DFT results

Within DFT (LDA), Ni3PtS4 (Fmmm) is found to have a N(E) within ~0.4 eV of EF of 0.559 states/eV per atom.
NbNi2Al (P6_3/mmc) was studied in DFT-r2SCAN, where its N(E) within ~0.4 eV of EF equals 0.522 states/eV per atom.
Within mBEEF, Co2Al2Ge (P-3m1) is found to have a N(E) within ~0.4 eV of EF of 0.601 states/eV per atom.
A substitutional Hf impurity at the Ta site (Hf_Ta) (site 3 of 3) in Ta5Mo (C2/m) (1 of 20 replaced) was studied in DFT-HSE06, where its N(E) within ~0.4 eV of EF equals 0.817 states/eV per atom.
Ti2CrCoPt2Al2 (F222) was studied in TM, where its N(E) within ~0.4 eV of EF equals 0.486 states/eV per atom, its spin polarization P close to the Fermi level equals 24.32 % and its maximum local spin moment equals 1.218 μB.
A substitutional Pt impurity at the Ir site (Pt_Ir) in Sc4Ir2In (R-3m) (1 of 8 replaced) was studied in DFT-r2SCAN, where its N(E) within ~0.4 eV of EF equals 0.530 states/eV per atom.